Calculated properties

- orthorhombic V₃CrFe₂ [Cmmm]: DFT (r2SCAN) hull distance 11 meV atom⁻¹, cohesive energy Ec 4.54 eV atom⁻¹, electronic DOS g(EF) 0.70 per eV per atom, γ_band 9.96 mJ/(mol K²), volumetric mass density 6.86 g/cm³
- orthorhombic Ti₆VIr₅ [Immm]: DFT (r2SCAN) hull distance 7 meV atom⁻¹, cohesive energy Ec 6.57 eV atom⁻¹, electronic DOS g(EF) 0.44 per eV per atom, γ_band 12.4 mJ/(mol K²), volumetric mass density 12.21 g/cm³, formation energy with SOC -0.869 eV atom⁻¹
- orthorhombic MnRuP [Pnma]: DFT (r2SCAN) hull distance 0.0 meV atom⁻¹, cohesive energy Ec 4.98 eV atom⁻¹, electronic DOS g(EF) 0.05 per eV per atom, γ_band 0.39 mJ/(mol K²), volumetric mass density 7.67 g/cm³
- monoclinic Sr₂Ag₃In [Cm]: DFT (r2SCAN) hull distance 30 meV atom⁻¹, cohesive energy Ec 2.78 eV atom⁻¹, electronic DOS g(EF) 0.63 per eV per atom, γ_band 8.88 mJ/(mol K²), volumetric mass density 6.39 g/cm³
- monoclinic MnNbS₅ [P2₁/m]: r2SCAN+rVV10 hull distance 5 meV atom⁻¹, cohesive energy Ec 4.55 eV atom⁻¹, electronic DOS g(EF) 0.38 per eV per atom, γ_band 6.23 mJ/(mol K²), volumetric mass density 3.81 g/cm³
- tetragonal CaPd₅Au₂ [I4/mmm]: DFT (r2SCAN) hull distance 0.0 meV atom⁻¹, cohesive energy Ec 4.04 eV atom⁻¹, electronic DOS g(EF) 0.53 per eV per atom, γ_band 10.00 mJ/(mol K²), volumetric mass density 12.19 g/cm³, formation energy with SOC -0.367 eV atom⁻¹
- monoclinic Al₂Am₂SiO₇ [P2₁]: DFT (r2SCAN) hull distance 27 meV atom⁻¹, cohesive energy Ec 6.17 eV atom⁻¹, electronic DOS g(EF) 0.06 per eV per atom, γ_band 1.7 mJ/(mol K²), volumetric mass density 6.92 g/cm³, formation energy with SOC -3.112 eV atom⁻¹
- hexagonal AcIrZn [P6₃/mmc]: DFT (r2SCAN) hull distance 0.0 meV atom⁻¹, cohesive energy Ec 4.65 eV atom⁻¹, electronic DOS g(EF) 0.56 per eV per atom, γ_band 3.96 mJ/(mol K²), volumetric mass density 11.41 g/cm³, formation energy with SOC -0.602 eV atom⁻¹